Calculated properties

| compound | symmetry | functional | calculated band gap [eV] |
|---|---|---|---|
| ordered AgIn₀.₅Al₀.₅Te₂ | No. 82 | G0W0 with spin-orbit coupling | 1.46 |
| Pb3Se4 | C2/m | r2SCAN+rVV10 | 0.36 |